1. LiCoMnO4 in Imma: r2SCAN+U shifted to the HSE06 gap real part of the refractive index for E ∥ a at 589 nm 2.38, RI at 589 nm (along b) 2.45, index of refraction along c at a wavelength of 589 nm 2.45
2. CsRuCl6 in R-3m: r2SCAN+rVV10 shifted to the HSE06 gap index of refraction at 589 nm for light polarized perpendicular to the c-axis 3.91, index of refraction along c at a wavelength of 589 nm 3.58